DFT results

At the HSE06 level, orthorhombic Sc$_5$AlN$_6$ [Cmmm] shows a unit cell volume (Z = 2) of 262.5 Å³ and a volume per atom of 10.94 Å³.